MACE-MPA-0 (machine-learned potential) run on Pd₄Ag₄Ge (I4/mmm, No. 139) finished: Hill-averaged shear modulus G_H = 30.97 GPa, isotropic Young's modulus in the Voigt–Reuss–Hill (VRH) scheme = 84.75 GPa, elastic modulus C11 = 196.3 GPa, elastic modulus C12 = 61.09 GPa, elastic modulus C13 = 83.27 GPa, elastic modulus C33 = 129.7 GPa